{"formula": "trigonal InBN2", "sg": "P3m1, No. 156", "xc": "DFT-PBEsol", "volume of the unit cell (Z = 1) [Å³]": 41.53}